Calculated properties

## rhombohedral Ti$_3$V$_3$Ir$_2$ (R32, #155)
r2SCAN meta-GGA results
electrons per atom (filled shells, Ti 3d): 3.0
band centre from the Fermi level (filled shells, Ti 3d): -1.76 eV
electrons per atom (filled shells, V 3d): 3.9
band centre from the Fermi level (filled shells, V 3d): -1.61 eV
electrons per atom (filled shells, Ir 5d): 7.9
band centre from the Fermi level (filled shells, Ir 5d): -3.51 eV

## monoclinic KDy(SO$_4$)$_2$·H$_2$O (P2$_1$/c, #14)
r2SCAN meta-GGA results
electrons per atom (filled shells, K 3p): 6.0
band centre from the valence band top (filled shells, K 3p): -10.83 eV
electrons per atom (filled shells, Dy 5d): 1.2
band centre from the valence band top (filled shells, Dy 5d): -4.09 eV
electrons per atom (filled shells, H 1s): 0.3
band centre from the valence band top (filled shells, H 1s): -6.84 eV

## orthorhombic Ca$_3$GaN$_3$ (Cmcm, #63)
r2SCAN meta-GGA results
electrons per atom (filled shells, Ga 4s): 0.9
band centre from the valence band top (filled shells, Ga 4s): -7.55 eV
electrons per atom (filled shells, Ga 4p): 1.3
band centre from the valence band top (filled shells, Ga 4p): -2.63 eV
electrons per atom (filled shells, N 2p): 4.6
band centre from the valence band top (filled shells, N 2p): -1.60 eV

## rhombohedral PuB$_2$C (R$\bar{3}$m, #166)
r2SCAN meta-GGA results
electrons per atom (filled shells, Pu 6d): 2.0
band centre from the Fermi level (filled shells, Pu 6d): -4.47 eV
electrons per atom (filled shells, Pu 5f): 5.2
band centre from the Fermi level (filled shells, Pu 5f): -1.13 eV
electrons per atom (filled shells, B 2p): 2.3
band centre from the Fermi level (filled shells, B 2p): -4.54 eV

## orthorhombic Au$_4$In$_3$Ge (Pmm2, #25)
r2SCAN meta-GGA results
electrons per atom (filled shells, Ge 4s): 1.8
band centre from the Fermi level (filled shells, Ge 4s): -7.86 eV
electrons per atom (filled shells, Ge 4p): 2.6
band centre from the Fermi level (filled shells, Ge 4p): -3.56 eV

## orthorhombic NbRu$_6$Al$_5$ (Immm, #71)
r2SCAN meta-GGA results
electrons per atom (filled shells, Nb 4d): 3.9
band centre from the Fermi level (filled shells, Nb 4d): -3.17 eV
electrons per atom (filled shells, Ru 4d): 7.5
band centre from the Fermi level (filled shells, Ru 4d): -2.20 eV
electrons per atom (filled shells, Al 3p): 2.0
band centre from the Fermi level (filled shells, Al 3p): -3.53 eV

## BaNiGe3 (Cmcm)
r2SCAN meta-GGA results
electrons per atom (filled shells, Ba 5p): 5.9
band centre from the Fermi level (filled shells, Ba 5p): -13.38 eV
electrons per atom (filled shells, Ni 3d): 8.9
band centre from the Fermi level (filled shells, Ni 3d): -2.08 eV
electrons per atom (filled shells, Ge 4s): 1.6
band centre from the Fermi level (filled shells, Ge 4s): -8.32 eV

## monoclinic Ba$_3$ZnIn$_3$ (C2/m, #12)
r2SCAN meta-GGA results
electrons per atom (filled shells, Ba 5p): 6.0
band centre from the Fermi level (filled shells, Ba 5p): -14.17 eV
electrons per atom (filled shells, Zn 3d): 10
band centre from the Fermi level (filled shells, Zn 3d): -7.24 eV
electrons per atom (filled shells, In 5s): 1.5
band centre from the Fermi level (filled shells, In 5s): -5.04 eV

## Yb7Ni4Sn13 (P4/m)
r2SCAN meta-GGA results
electrons per atom (filled shells, Sn 5s): 1.3
band centre from the Fermi level (filled shells, Sn 5s): -7.54 eV
electrons per atom (filled shells, Sn 5p): 2.7
band centre from the Fermi level (filled shells, Sn 5p): -2.87 eV

## monoclinic Na$_2$Yb$_2$B$_2$TeO$_{10}$ (P2$_1$/c, #14)
r2SCAN meta-GGA results
electrons per atom (filled shells, Te 5s): 0.7
band centre from the valence band top (filled shells, Te 5s): -9.82 eV
electrons per atom (filled shells, Te 5p): 1.3
band centre from the valence band top (filled shells, Te 5p): -5.81 eV
electrons per atom (filled shells, O 2p): 5.0
band centre from the valence band top (filled shells, O 2p): -2.67 eV

## triclinic FrBiCl$_{14}$ (P1, #1)
r²SCAN+rVV10 results
electrons per atom (filled shells, Bi 6s): 1.9
band centre from the valence band top (filled shells, Bi 6s): -9.05 eV
electrons per atom (filled shells, Bi 6p): 1.8
electrons per atom (filled shells, Cl 3p): 5.1
band centre from the valence band top (filled shells, Cl 3p): -2.10 eV

## triclinic C$_{12}$H$_{11}$N$_3$O$_2$ (P$\bar{1}$, #2)
r²SCAN+rVV10 results
electrons per atom (filled shells, C 2p): 2.8
band centre from the valence band top (filled shells, C 2p): -5.03 eV
electrons per atom (filled shells, H 1s): 0.7
band centre from the valence band top (filled shells, H 1s): -5.92 eV
electrons per atom (filled shells, O 2p): 4.4
band centre from the valence band top (filled shells, O 2p): -4.34 eV

## Y2MnIr2 (Immm)
r2SCAN meta-GGA results
electrons per atom (filled shells, Y 4d): 2.1
band centre from the Fermi level (filled shells, Y 4d): -2.69 eV
electrons per atom (filled shells, Mn 3d): 5.5
band centre from the Fermi level (filled shells, Mn 3d): -3.18 eV
electrons per atom (filled shells, Ir 5d): 8.1
band centre from the Fermi level (filled shells, Ir 5d): -2.78 eV

## CaIrAuGa2 (P4/nmm)
r2SCAN meta-GGA results
electrons per atom (filled shells, Ir 5d): 8.3
band centre from the Fermi level (filled shells, Ir 5d): -2.56 eV
electrons per atom (filled shells, Au 5d): 9.6
band centre from the Fermi level (filled shells, Au 5d): -5.10 eV
electrons per atom (filled shells, Ga 4s): 1.3
band centre from the Fermi level (filled shells, Ga 4s): -6.86 eV

## tetragonal Hf$_2$TiInN (P4/mmm, #123)
r2SCAN meta-GGA results
electrons per atom (filled shells, Hf 5d): 3.0
band centre from the Fermi level (filled shells, Hf 5d): -2.72 eV
electrons per atom (filled shells, Ti 3d): 2.7
band centre from the Fermi level (filled shells, Ti 3d): -2.04 eV
electrons per atom (filled shells, In 5s): 1.1
band centre from the Fermi level (filled shells, In 5s): -7.11 eV

## tetragonal Mg$_2$Rh$_2$Zn (P4/mbm, #127)
r2SCAN meta-GGA results
electrons per atom (filled shells, Rh 4d): 8.9
band centre from the Fermi level (filled shells, Rh 4d): -1.92 eV
electrons per atom (filled shells, Zn 3d): 10
band centre from the Fermi level (filled shells, Zn 3d): -6.69 eV

## monoclinic Ca$_2$Fe$_2$As$_2$N (C2/m, #12)
r2SCAN meta-GGA results
electrons per atom (filled shells, Fe 3d): 6.5
band centre from the valence band top (filled shells, Fe 3d): -3.18 eV
electrons per atom (filled shells, As 4s): 1.7
band centre from the valence band top (filled shells, As 4s): -11.15 eV
electrons per atom (filled shells, As 4p): 4.4
band centre from the valence band top (filled shells, As 4p): -2.99 eV

## Zr3Fe (C2/m)
r2SCAN meta-GGA results
electrons per atom (filled shells, Zr 4d): 3.1
band centre from the Fermi level (filled shells, Zr 4d): -1.60 eV
electrons per atom (filled shells, Fe 3d): 6.9
band centre from the Fermi level (filled shells, Fe 3d): -2.01 eV

## tetragonal Ca$_2$MgRh$_4$Sb$_3$ (P$\bar{4}$m2, #115)
r2SCAN meta-GGA results
electrons per atom (filled shells, Rh 4d): 8.7
band centre from the Fermi level (filled shells, Rh 4d): -2.52 eV
electrons per atom (filled shells, Sb 5s): 1.6
band centre from the Fermi level (filled shells, Sb 5s): -10.31 eV
electrons per atom (filled shells, Sb 5p): 3.7
band centre from the Fermi level (filled shells, Sb 5p): -3.89 eV

## monoclinic Sc$_4$GaAsSe$_2$ (P2/m, #10)
r2SCAN meta-GGA results
electrons per atom (filled shells, Sc 3d): 1.8
band centre from the Fermi level (filled shells, Sc 3d): -2.56 eV
electrons per atom (filled shells, Ga 4s): 1.3
band centre from the Fermi level (filled shells, Ga 4s): -6.17 eV
electrons per atom (filled shells, Ga 4p): 2.6
band centre from the Fermi level (filled shells, Ga 4p): -1.39 eV

## Hf3V3N (Fd-3m)
r2SCAN meta-GGA results
electrons per atom (filled shells, Hf 5d): 2.9
band centre from the Fermi level (filled shells, Hf 5d): -1.91 eV
electrons per atom (filled shells, V 3d): 3.9
band centre from the Fermi level (filled shells, V 3d): -1.32 eV
electrons per atom (filled shells, N 2p): 4.1
band centre from the Fermi level (filled shells, N 2p): -4.89 eV

## CsCl-type MgPd
r2SCAN meta-GGA results
electrons per atom (filled shells, Pd 4d): 9.7
band centre from the Fermi level (filled shells, Pd 4d): -3.26 eV

## SrCd3Ti4O12 (Im-3)
r2SCAN meta-GGA results
electrons per atom (filled shells, Cd 4d): 9.9
band centre from the valence band top (filled shells, Cd 4d): -6.57 eV
electrons per atom (filled shells, Ti 3d): 2.0
band centre from the valence band top (filled shells, Ti 3d): -3.23 eV
electrons per atom (filled shells, O 2p): 5.0
band centre from the valence band top (filled shells, O 2p): -2.26 eV

## monoclinic Tl$_8$I$_4$Br$_3$F (C2/m, #12)
r²SCAN+rVV10 results
electrons per atom (filled shells, Br 4p): 5.3
band centre from the valence band top (filled shells, Br 4p): -2.48 eV
electrons per atom (filled shells, F 2p): 5.6
band centre from the valence band top (filled shells, F 2p): -3.23 eV